First-principles data

We ran DFT-PBEsol on MgNb2O4 (Pnnm, No. 58) and found that its ρ is 5.89 g/cm³ and its energy above the lowest-energy combination of other phases is -48 meV/atom. When a (10-10)-oriented surface of Ge3(PO4)F3 (R3, No. 146) (terminated by a half-occupied layer of F, with Ge (out of GeF), GeO (out of Ge2O) and O beneath, from the bulk band edges) is calculated with DFT-r2SCAN, the surface ionization potential is 7.33 eV.